r²SCAN+rVV10 run on NiPt5Se12 (C2/m, No. 12) finished: Ni 3d partial density of states at the Fermi level per eV per Ni atom = 0.37, Pt 5d partial density of states at the Fermi level per eV per Pt atom = 0.049, Se 4p partial density of states at the Fermi level per eV per Se atom = 0.10
r²SCAN run on Sc3Hg4Cd (R-3m, No. 166) finished: Sc 3d partial density of states at the Fermi level per eV per Sc atom = 0.97, Hg 5d partial density of states at the Fermi level per eV per Hg atom = 0.027, Cd 4d partial density of states at the Fermi level per eV per Cd atom = 0.007
r²SCAN run on La3Au2In3 (P-62m) finished: La 5d partial density of states at the Fermi level per eV per La atom = 0.76, La 4f partial density of states at the Fermi level per eV per La atom = 0.11, Au 5d partial density of states at the Fermi level per eV per Au atom = 0.056, In 5s partial density of states at the Fermi level per eV per In atom = 0.052, In 5p partial density of states at the Fermi level per eV per In atom = 0.48
r²SCAN run on Sc6Ru5In (Immm, No. 71) finished: Sc 3d partial density of states at the Fermi level per eV per Sc atom = 0.29, Ru 4d partial density of states at the Fermi level per eV per Ru atom = 0.25, In 5s partial density of states at the Fermi level per eV per In atom = 0.031, In 5p partial density of states at the Fermi level per eV per In atom = 0.37
r²SCAN run on Sc3Ni4B4C3 (I4/mmm, No. 139) finished: Sc 3d partial density of states at the Fermi level per eV per Sc atom = 0.26, Ni 3d partial density of states at the Fermi level per eV per Ni atom = 0.29, B 2p partial density of states at the Fermi level per eV per B atom = 0.11, C 2p partial density of states at the Fermi level per eV per C atom = 0.056
r²SCAN run on CeMgAg (P-62m) finished: Ce 5d partial density of states at the Fermi level per eV per Ce atom = 1.32, Ce 4f partial density of states at the Fermi level per eV per Ce atom = 0.44, Ag 4d partial density of states at the Fermi level per eV per Ag atom = 0.041
r²SCAN run on YbNb(BO3)2 (R-3, No. 148) finished: Yb 5d partial density of states at the Fermi level per eV per Yb atom = 0.024, Yb 4f partial density of states at the Fermi level per eV per Yb atom = 3.08, Nb 4d partial density of states at the Fermi level per eV per Nb atom = 1.62, B 2p partial density of states at the Fermi level per eV per B atom = 0.017, O 2p partial density of states at the Fermi level per eV per O atom = 0.053
r²SCAN run on Ba2Zn4InGe3 (P-4m2, No. 115) finished: Ba 5d partial density of states at the Fermi level per eV per Ba atom = 0.26, Zn 3d partial density of states at the Fermi level per eV per Zn atom = 0.010, In 5s partial density of states at the Fermi level per eV per In atom = 0.069, In 5p partial density of states at the Fermi level per eV per In atom = 0.37, Ge 4s partial density of states at the Fermi level per eV per Ge atom = 0.024, Ge 4p partial density of states at the Fermi level per eV per Ge atom = 0.32
r²SCAN run on HfTiAu2 (P4mm) finished: Hf 5d partial density of states at the Fermi level per eV per Hf atom = 0.54, Ti 3d partial density of states at the Fermi level per eV per Ti atom = 0.78, Au 5d partial density of states at the Fermi level per eV per Au atom = 0.050
r²SCAN+rVV10 run on La5GeBi4 (I4/m, No. 87) finished: La 5d partial density of states at the Fermi level per eV per La atom = 0.30, La 4f partial density of states at the Fermi level per eV per La atom = 0.10, Ge 4s partial density of states at the Fermi level per eV per Ge atom = 0.003, Ge 4p partial density of states at the Fermi level per eV per Ge atom = 1.61, Bi 6s partial density of states at the Fermi level per eV per Bi atom = 0.003, Bi 6p partial density of states at the Fermi level per eV per Bi atom = 0.44
r²SCAN run on NbVPd4 (Pmmm, No. 47) finished: Nb 4d partial density of states at the Fermi level per eV per Nb atom = 0.97, V 3d partial density of states at the Fermi level per eV per V atom = 1.23, Pd 4d partial density of states at the Fermi level per eV per Pd atom = 0.28
r²SCAN+rVV10 run on LaMg8Sb6 (R-3, No. 148) finished: La 5d partial density of states at the Fermi level per eV per La atom = 0.90, La 4f partial density of states at the Fermi level per eV per La atom = 0.024, Sb 5s partial density of states at the Fermi level per eV per Sb atom = 0.008, Sb 5p partial density of states at the Fermi level per eV per Sb atom = 0.042
r²SCAN run on NiPt3 (R-3m, No. 166) finished: Ni 3d partial density of states at the Fermi level per eV per Ni atom = 0.33, Pt 5d partial density of states at the Fermi level per eV per Pt atom = 0.82
r²SCAN run on Y8PdGa2 (C2/m, No. 12) finished: Y 4d partial density of states at the Fermi level per eV per Y atom = 0.82, Pd 4d partial density of states at the Fermi level per eV per Pd atom = 0.20, Ga 4s partial density of states at the Fermi level per eV per Ga atom = 0.014, Ga 4p partial density of states at the Fermi level per eV per Ga atom = 0.23
r²SCAN run on SrYMg4 (F-43m) finished: Sr 4d partial density of states at the Fermi level per eV per Sr atom = 0.81, Y 4d partial density of states at the Fermi level per eV per Y atom = 1.42
r²SCAN+rVV10 run on CaIn2SnBi2 (Pmc21, No. 26) finished: Ca 3d partial density of states at the Fermi level per eV per Ca atom = 0.33, In 5s partial density of states at the Fermi level per eV per In atom = 0.11, In 5p partial density of states at the Fermi level per eV per In atom = 0.32, Sn 5s partial density of states at the Fermi level per eV per Sn atom = 0.062, Sn 5p partial density of states at the Fermi level per eV per Sn atom = 0.37, Bi 6s partial density of states at the Fermi level per eV per Bi atom = 0.040